Computed values

Compound & Symmetry & System & experiment & Functional & Remark & Result \\
\hline
stibnite Sb2S3 & Pnma & V substituting for Sb (3-fold site), 12.5% V & - & PBEsol+SOC & - & total magnetic moment per cell 1.998 μB; maximum site-projected spin moment 1.899 μB; maximum on-site orbital magnetic moment (absolute value) 0.072 μB \\
CaPd$_{2}$Zn$_{3}$ & Cmcm, no. 63 & - & - & r2SCAN & - & perceptual lightness L* 82; color coordinate a* 1; b* value 5; C* (CIELAB color) 5 \\
La9In2Sn & P4/mmm & - & - & r2SCAN & - & DOS(E$_{F}$) 1.12 per eV per atom \\
C$_{14}$H$_{18}$Cl$_{4}$MoN$_{2}$ & C2/m, no. 12 & - & - & r2SCAN+rVV10 & - & on-site magnetic moment m_Mo 1.18 μB \\
IrPt & R-3m & - & - & r2SCAN & without LO-TO splitting & maximum zone-center phonon frequency (no LO-TO splitting) 199 1/cm \\
NiCu$_{3}$Al$_{4}$ & P4/mmm, no. 123 & - & - & r2SCAN & - & small-sphere absorption in water over the 400–700 nm range 12 μm²/μm³; small-sphere absorption in water over the 700–1350 nm range 3.6 μm²/μm³ \\
C15 LaRh$_{2}$ & Fd$\bar{3}$m, no. 227 & - & - & r2SCAN & - & number of electrons in occupied 5d states per La atom 2.2; E$_{F}$-referenced center of mass of the occupied La 5d partial DOS -2.63 eV; number of electrons in occupied 4f states per La atom 0.2; E$_{F}$-referenced center of mass of the occupied La 4f partial DOS -1.80 eV; number of electrons in occupied 4d states per Rh atom 8.3; E$_{F}$-referenced center of mass of the occupied Rh 4d partial DOS -2.32 eV \\
Y2AgAu & P4/mmm & - & - & r2SCAN & - & hyperbolic window width 0.00 eV; mean imaginary part of the interband dielectric function from 800 to 2500 nm 29 \\
NiTi$_{3}$S$_{6}$ & P$\bar{3}$1c, no. 163 & - & - & r2SCAN & - & modulus of the sulfur nuclear quadrupole coupling e²Qq/h 6.54 MHz; highest pure quadrupole resonance frequency of sulfur 3.30 MHz \\
Li$_{3}$In$_{3}$RhO$_{8}$ & R$\bar{3}$m, no. 166 & - & - & HSE06 & - & max abs(m) in Rh atomic spheres 0.64 μB \\
ErSm2K3Se6 & C2/m & - & - & r2SCAN+rVV10 shifted to the HSE06 gap & - & n(589 nm, E ⊥ ab) 2.31; b-axis refractive index at 589 nm 2.50; refractive index at 589 nm for light polarized along a 2.50 \\
RuGe & Pnma, no. 62 & keeping the NiGe lattice & - & r2SCAN & - & average nearest-neighbour interatomic distance 2.401 Å; mean distance d$_{avg}$ of the 10 nearest atoms from the Ru site 2.565 Å \\
AgCuCdSiS4 & I-4 & F on S's site, in the growth that favours it most & - & r2SCAN with HSE06 band edges & - & defect formation energy ΔH$_{D}$,q (q = +1, E$_{F}$ = E$_{V}$) 0.27 eV; defect formation energy ΔH$_{D}$,q (q = 0, E$_{F}$ = E$_{V}$) 2.05 eV; defect formation energy ΔH$_{D}$,q (q = -1, E$_{F}$ = E$_{V}$) 3.99 eV; defect formation energy ΔH$_{D}$,q (q = -2, E$_{F}$ = E$_{V}$) 6.71 eV \\
SrCaPd$_{2}$Al$_{4}$Si$_{2}$ & C2, no. 5 & - & - & r2SCAN & - & lattice parameter a 5.910 Å; unit cell dimension b 11.00 Å; c-axis length 5.876 Å; D$_{calc}$ 4.394 g/cm^3; average nearest-neighbour interatomic distance 2.645 Å; angle between the a and c axes of the conventional cell 92.90 ° \\
Tl2TeBr6 & P4/mnc & holes & - & r2SCAN with spin–orbit coupling & - & Seebeck coefficient α for a doping density of 1e+18/cm³ at 300 K 730 μV K⁻¹; Seebeck coefficient α for a doping density of 1e+19/cm³ at 300 K 532 μV K⁻¹; Seebeck coefficient α for a doping density of 1e+20/cm³ at 300 K 334 μV K⁻¹; Seebeck coefficient α for a doping density of 1e+21/cm³ at 300 K 136 μV K⁻¹ \\
Ba$_{2}$ScV$_{3}$O$_{11}$ & P2$_{1}$/c, no. 14 & - & - & r2SCAN & - & average Bader charge of Ba 1.68 e; average Bader charge of Sc 2.15 e; average Bader charge of V 2.24 e; average Bader charge of O -1.11 e \\
Rb3NaRu2O8 & P-3m1 & - & - & r2SCAN & - & net magnetic moment μ 0.00 Bohr magnetons per atom \\
ZrV$_{4}$W & F$\bar{4}$3m, no. 216 & - & - & PBEsol & without LO-TO splitting & maximum zone-center phonon frequency (no LO-TO splitting) 353 1/cm \\
3R-WSe2 & R3m & - & - & r2SCAN+rVV10 & - & phonon free energy F$_{ph}$(50 K) 35 meV/atom; phonon free energy F$_{ph}$(100 K) 32 meV/atom; phonon free energy F$_{ph}$(200 K) 16 meV/atom; phonon free energy F$_{ph}$(298 K) -11 meV/atom; phonon free energy F$_{ph}$(600 K) -135 meV/atom; phonon free energy F$_{ph}$(1000 K) -359 meV/atom \\
KAcTe$_{2}$ & R$\bar{3}$m, no. 166 & - & - & r2SCAN+rVV10 & - & E$_{hull}$ 0.0 meV/atom; cohesive energy 4.20 eV atom⁻¹; D$_{calc}$ 5.31 g/cm^3; SOC-corrected formation energy -1.753 eV atom⁻¹ \\
interface between platinum (111) and hafnium oxide ($\bar{1}$11) (baddeleyite type) & - & - & Pt on HfO2: Schottky barrier for electrons = 3.3 eV (film, from band gap minus valence band offset, XPS) & r2SCAN+rVV10 with HSE06 band edges & - & electron injection barrier 2.75 eV \\
RuPt$_{8}$ & I4/mmm, no. 139 & (1 1 0) facet, 17.6 Å thick & - & HISS & - & DOS near E$_{F}$ (about ±0.2 eV) 0.877 states/eV per atom \\
Tl$_{2}$SrV$_{2}$O$_{7}$ & R32, no. 155 & - & - & r2SCAN shifted to the HSE06 gap & - & long-wavelength index of refraction 2.06; electronic contribution to the dielectric constant 4.25; refractive index n (λ = 589 nm) 2.14; optical anisotropy Δn in the long-wavelength limit 0.167; birefringence (λ = 589 nm) 0.191; Abbe number 18 \\
Sc$_{12}$TiAl$_{3}$ & P4/mmm, no. 123 & - & - & r2SCAN & - & net magnetization 0.098 T; spin polarisation at the Fermi level 71 % \\
SrCoAl4 & Pmma & - & - & r2SCAN & - & elastic modulus c$_{11}$ 135 GPa; elastic modulus c$_{12}$ 59.4 GPa; elastic modulus c$_{13}$ 22.9 GPa; elastic modulus c$_{22}$ 142 GPa; elastic modulus c$_{23}$ 39.3 GPa; elastic modulus c$_{33}$ 83.1 GPa \\
Ca4H6BrCl & C2/m & - & - & PBEsol & - & calculated minimum direct energy gap 1.599 eV \\
Ca6Se5S & C2/m & - & - & r2SCAN+rVV10 & - & cell volume per atom 25.3 Å^3/atom \\
Ni$_{2}$Pt & C2/m, no. 12 & - & - & r2SCAN & - & average Bader charge of Ni 0.27 e; average Bader charge of Pt -0.53 e \\
amorphous Ga$_{0.51}$Ge$_{0.29}$W$_{0.2}$O$_{1.945}$ & - & - & - & r2SCAN+rVV10 & a learned potential made the glass; the cells have voids; this method failed its lab check; its conductivities tend to be low & k$_{AF}$ (T = 300 K) 0.567 W/(m K); thermal diffusivity α at 300 K 0.274 mm²/s \\
Ta$_{2}$PtAl$_{3}$ & R$\bar{3}$m, no. 166 & - & - & r2SCAN & - & average Bader charge of Ta 0.46 e; average Bader charge of Pt -4.59 e; average Bader charge of Al 1.23 e \\
BaMgAu$_{2}$ & R$\bar{3}$m, no. 166 & (11$\bar{2}$0) facet, 14.1 Å thick & - & HSE06 & - & work function φ 3.05 eV \\
CsAs4O6I & P6/mmm & at 600 K & - & r2SCAN+rVV10 & - & 50% thermal conductivity accumulation frequency 104 1/cm; 90% thermal conductivity accumulation frequency 220 1/cm \\